DFT results

DFT-HSE06 gives MgB4 (Pnma, No. 62) a unit cell volume of 176.5 Å³, a number of atoms in the cell of 20 and a volume per atom of 8.825 Å³.
DFT-PBEsol predicts that L12 AlCu3 has a unit cell volume of 48.43 Å³, a number of atoms in the cell of 4 and a volume per atom of 12.11 Å³.
r²SCAN+rVV10 predicts that Ba7Ti6Si(BO3)14 (R-3c, No. 167) has a unit cell volume (hexagonal axes, 420 atoms) of 4922 Å³ and a volume per atom of 11.72 Å³.
HISS predicts that TlBr2I (P63/mmc, No. 194) has a unit cell volume of 400.7 Å³ and a number of formula units Z of 2.
DFT-r2SCAN predicts that Zr3Ru2Pb2 (I4/mmm, No. 139) has a unit cell volume (14 atoms) of 304.2 Å³.
r²SCAN+D4 gives SrCaO2 (P-4m2) a unit cell volume of 78.02 Å³ and a number of formula units Z of 1.
EAM (force field) predicts that AgMo3 (Pm-3m) has a unit cell volume of 70.12 Å³ and a number of atoms in the cell of 4.
DFT-r2SCAN gives Ba2MgCoO6 (Fm-3m) a unit cell volume of 498.4 Å³ and a number of atoms in the cell of 40.
PET-OMat-S+D3(BJ) (machine-learned potential) gives CuPt-ordered In0.5Ga0.5Sb a unit cell volume (hexagonal axes) of 383.3 Å³, a number of atoms in the cell of 12 and a volume per atom of 31.94 Å³.
DFT-r2SCAN gives SnSiO4 (F-43m, No. 216) a unit cell volume of 534.4 Å³ and a number of formula units Z of 4.
DFT-r2SCAN predicts that RbVO3 (Pbcm, No. 57) has a unit cell volume (20 atoms) of 344.8 Å³.
r²SCAN+rVV10 predicts that Tl2Ti4O9 (P-3c1, No. 165) has a unit cell volume (Z = 2) of 424.8 Å³.